Calculated properties

## YCo3O6 (C2/m), at 600 K
r2SCAN+U results
cubic anharmonic force as a percentage of the harmonic force at classical thermal displacements: 18
percentage share of four-phonon interactions in the scattering of heat-conducting phonons: 7
tunnelling contribution as a percentage of thermal conductivity: 3

## AlMnSm$_{3}$S$_{7}$ (P6$_{3}$, hexagonal), T = 600 K
r²SCAN results
cubic anharmonic force as a percentage of the harmonic force at classical thermal displacements: 25
percentage share of four-phonon interactions in the scattering of heat-conducting phonons: 8
tunnelling contribution as a percentage of thermal conductivity: 27

## monoclinic rubidium tetrachloroaurate(III) (RbAuCl<sub>4</sub>) (C2/c, #15), at 300 K
r2SCAN+rVV10 results
cubic anharmonic force as a percentage of the harmonic force at classical thermal displacements: 20
percentage share of four-phonon interactions in the scattering of heat-conducting phonons: 17
tunnelling contribution as a percentage of thermal conductivity: 31

## orthorhombic La<sub>2</sub>O<sub>4</sub>SiTe (Pbcm, #57), at 300 K
r²SCAN results
cubic anharmonic force as a percentage of the harmonic force at classical thermal displacements: 15
percentage share of four-phonon interactions in the scattering of heat-conducting phonons: 8
tunnelling contribution as a percentage of thermal conductivity: 10

## rhombohedral Ag<sub>2</sub>I<sub>6</sub>O<sub>18</sub>Ti (R-3, #148), at 300 K
r²SCAN results
cubic anharmonic force as a percentage of the harmonic force at classical thermal displacements: 16
percentage share of four-phonon interactions in the scattering of heat-conducting phonons: 14
tunnelling contribution as a percentage of thermal conductivity: 49

## tetragonal N<sub>2</sub>OZr<sub>2</sub> (I4/mmm, #139), at 600 K
r²SCAN results
cubic anharmonic force as a percentage of the harmonic force at classical thermal displacements: 18
percentage share of four-phonon interactions in the scattering of heat-conducting phonons: 21
tunnelling contribution as a percentage of thermal conductivity: 4

## tetragonal CuIn<sub>5</sub>Te<sub>8</sub> (P-42m, #111), at 300 K
r2SCAN+rVV10 results
cubic anharmonic force as a percentage of the harmonic force at classical thermal displacements: 21
percentage share of four-phonon interactions in the scattering of heat-conducting phonons: 13
tunnelling contribution as a percentage of thermal conductivity: 4

## lizardite (H<sub>4</sub>Mg<sub>3</sub>O<sub>9</sub>Si<sub>2</sub>) (P31m, #157), at 300 K
r2SCAN+rVV10 results
cubic anharmonic force as a percentage of the harmonic force at classical thermal displacements: 16

## monoclinic Cs<sub>2</sub>La<sub>2</sub>PaSe<sub>6</sub> (C2/m, #12), at 300 K
r2SCAN+rVV10 results
cubic anharmonic force as a percentage of the harmonic force at classical thermal displacements: 21
percentage share of four-phonon interactions in the scattering of heat-conducting phonons: 7
tunnelling contribution as a percentage of thermal conductivity: 8

## AlCrO3 (R-3), at 300 K
r2SCAN+U results
cubic anharmonic force as a percentage of the harmonic force at classical thermal displacements: 12
percentage share of four-phonon interactions in the scattering of heat-conducting phonons: 2
tunnelling contribution as a percentage of thermal conductivity: 1

## pseudowollastonite-type strontium metasilicate, at 600 K
r²SCAN results
cubic anharmonic force as a percentage of the harmonic force at classical thermal displacements: 20
percentage share of four-phonon interactions in the scattering of heat-conducting phonons: 14
tunnelling contribution as a percentage of thermal conductivity: 27

## monoclinic GeRuTe (P2<sub>1</sub>/c, #14), at 600 K
r²SCAN results
cubic anharmonic force as a percentage of the harmonic force at classical thermal displacements: 19
percentage share of four-phonon interactions in the scattering of heat-conducting phonons: 7
tunnelling contribution as a percentage of thermal conductivity: 3

## monoclinic Cu<sub>2</sub>Na<sub>2</sub>O<sub>6</sub>Te (C2/m, #12), at 300 K
r²SCAN results
cubic anharmonic force as a percentage of the harmonic force at classical thermal displacements: 15
percentage share of four-phonon interactions in the scattering of heat-conducting phonons: 9
tunnelling contribution as a percentage of thermal conductivity: 5

## monoclinic Cu<sub>2</sub>MgS<sub>3</sub>SeSi (Cm, #8), at 600 K
r²SCAN results
cubic anharmonic force as a percentage of the harmonic force at classical thermal displacements: 29
percentage share of four-phonon interactions in the scattering of heat-conducting phonons: 22
tunnelling contribution as a percentage of thermal conductivity: 9

## rhombohedral Al<sub>2</sub>Ca<sub>3</sub>O<sub>18</sub>Se<sub>6</sub> (R-3c, #167), at 300 K
r²SCAN results
cubic anharmonic force as a percentage of the harmonic force at classical thermal displacements: 15
percentage share of four-phonon interactions in the scattering of heat-conducting phonons: 4
tunnelling contribution as a percentage of thermal conductivity: 14

## orthorhombic O<sub>3</sub>SnTl<sub>2</sub> (Pnma, #62), at 300 K
r²SCAN results
cubic anharmonic force as a percentage of the harmonic force at classical thermal displacements: 17
percentage share of four-phonon interactions in the scattering of heat-conducting phonons: 15
tunnelling contribution as a percentage of thermal conductivity: 15

## orthorhombic N<sub>3</sub>TaZn<sub>2</sub> (Cmc2<sub>1</sub>, #36), at 300 K
r²SCAN results
cubic anharmonic force as a percentage of the harmonic force at classical thermal displacements: 16
percentage share of four-phonon interactions in the scattering of heat-conducting phonons: 7
tunnelling contribution as a percentage of thermal conductivity: 1

## Cd4ZnO5 (R3m), at 300 K
r²SCAN results
cubic anharmonic force as a percentage of the harmonic force at classical thermal displacements: 25
percentage share of four-phonon interactions in the scattering of heat-conducting phonons: 19
tunnelling contribution as a percentage of thermal conductivity: 3

## orthorhombic Ba<sub>2</sub>N<sub>3</sub>V (Cmce, #64), at 600 K
r²SCAN results
cubic anharmonic force as a percentage of the harmonic force at classical thermal displacements: 21
percentage share of four-phonon interactions in the scattering of heat-conducting phonons: 22
tunnelling contribution as a percentage of thermal conductivity: 30

## monoclinic trilithium borate (Li<sub>3</sub>BO<sub>3</sub>) (P2<sub>1</sub>/c, #14), at 600 K
r²SCAN results
cubic anharmonic force as a percentage of the harmonic force at classical thermal displacements: 22
percentage share of four-phonon interactions in the scattering of heat-conducting phonons: 14
tunnelling contribution as a percentage of thermal conductivity: 27

## Ga2VMoO6 (C2/c), at 600 K
r2SCAN+U results
cubic anharmonic force as a percentage of the harmonic force at classical thermal displacements: 22
percentage share of four-phonon interactions in the scattering of heat-conducting phonons: 14
tunnelling contribution as a percentage of thermal conductivity: 10

## monoclinic Ag<sub>2</sub>Ba<sub>2</sub>Se<sub>5</sub>Th (C2/m, #12), at 300 K
r2SCAN+rVV10 results
cubic anharmonic force as a percentage of the harmonic force at classical thermal displacements: 22
percentage share of four-phonon interactions in the scattering of heat-conducting phonons: 13
tunnelling contribution as a percentage of thermal conductivity: 12

## CuPt3O8 (R-3m), at 600 K
r2SCAN+rVV10 results
cubic anharmonic force as a percentage of the harmonic force at classical thermal displacements: 17
percentage share of four-phonon interactions in the scattering of heat-conducting phonons: 8
tunnelling contribution as a percentage of thermal conductivity: 2

## triclinic neodymium borate (NdBO<sub>3</sub>) (P-1, #2), at 300 K
r²SCAN results
cubic anharmonic force as a percentage of the harmonic force at classical thermal displacements: 13
percentage share of four-phonon interactions in the scattering of heat-conducting phonons: 15
tunnelling contribution as a percentage of thermal conductivity: 13